{"compound": "trigonal Br6 Ca1 K1 Np1", "space_group": "P3̄1c, #163", "method": "r²SCAN+U", "calculated lowest direct bandgap [eV]": 2.87, "calculated SOC-corrected band gap [eV]": 2.72}